P63/mcm Hf5Si3(10-10) on Ia-3 Dy2O3(110)
functional: r2SCAN+rVV10
shortest interatomic distance across the interface: 2.07 Å
interfacial dipole shift: 2.91 eV

orthorhombic Ca2Si(100) with a tetragonal HgCdTe2(001) [zincblende (100)] overlayer
functional: r2SCAN+rVV10
shortest interatomic distance across the interface: 2.46 Å

tetragonal NbP(001) with a cubic ZrC(100) overlayer
functional: r2SCAN+rVV10
shortest interatomic distance across the interface: 2.14 Å

cubic SrF2(110) with a body-centered cubic Na(110) overlayer, coincidence cell 2
functional: r2SCAN+rVV10
shortest interatomic distance across the interface: 2.34 Å
interfacial dipole shift: 1.81 eV

Pnma Co2Si(100) on Pm-3m KHgF3(100)
functional: r2SCAN+rVV10
shortest interatomic distance across the interface: 1.81 Å
interfacial dipole shift: -0.72 eV

rhombohedral RbLaO2(10-14) with a body-centered cubic Ta(110) overlayer
functional: r2SCAN+rVV10
shortest interatomic distance across the interface: 1.98 Å
interfacial dipole shift: 4.34 eV

stannite-type Cu2CdGeTe4(001) with a trigonal PtSe2(0001) overlayer
functional: r2SCAN+rVV10
shortest interatomic distance across the interface: 2.41 Å
interfacial dipole shift: 0.22 eV

cubic BaO(100) with a tetragonal Mo2N(001) overlayer
functional: r2SCAN+rVV10
shortest interatomic distance across the interface: 2.12 Å
interfacial dipole shift: 2.69 eV

cubic antiperovskite K3OI(100) with a tetragonal TiAl(110) overlayer
functional: r2SCAN+rVV10
shortest interatomic distance across the interface: 1.77 Å
interfacial dipole shift: 3.55 eV

orthorhombic MgSiN2(010) with a cubic Cu3VS4(110) overlayer
functional: r2SCAN+rVV10
shortest interatomic distance across the interface: 1.87 Å

Fm-3m CoSi2(111) on Fm-3m CaF2(111)
functional: r2SCAN+rVV10
shortest interatomic distance across the interface: 2.07 Å
interfacial dipole shift: 1.92 eV

Pnnm CuSe2(010) on R-3c Al6Ge5(10-11)
functional: r2SCAN+rVV10
shortest interatomic distance across the interface: 2.36 Å
interfacial dipole shift: 0.56 eV

monoclinic Ta2O5(110) with a ζ-Fe2N-type W2C(010) overlayer
functional: r2SCAN+rVV10
shortest interatomic distance across the interface: 2.00 Å
interfacial dipole shift: 1.11 eV

Pm-3m LaPd3(110) on R3m BaTiO3(11-20)
functional: r2SCAN+rVV10
shortest interatomic distance across the interface: 2.52 Å
interfacial dipole shift: -0.06 eV

cubic PbSe(100) with a face-centered cubic Al(100) overlayer, coincidence cell 2
functional: r2SCAN+rVV10
shortest interatomic distance across the interface: 2.65 Å
interfacial dipole shift: 0.486 eV